Simulation summary

formula  symmetry  system  functional  result
monoclinic Li4FeSbO6  C2, #5  -  r2SCAN+U, with PBEsol+U's ε∞  static k value 17.8
tetragonal Ta5GeB2  I4/mcm, #140  -  DFT (r2SCAN)  plasma frequency 3.55 eV; rms electron group velocity at EF 4.76 ×10⁵ m/s; ρ·λ 19.5 ×10⁻¹⁶ Ω m²; lowest Drude plasma frequency 3.49 eV; maximum Drude plasma frequency 3.58 eV; figure of merit ρλ along the optimal transport axis 18.5 ×10⁻¹⁶ Ω m²
rhombohedral Ti4IrNi3  R-3m, #166  biaxially strained by +1.6% in the (0001) plane  optB88-vdW  calculated bandgap 0.00 eV
trigonal Al2CS  P-3m1, #164  -  r2SCAN+rVV10  ΔHf -0.73 eV/atom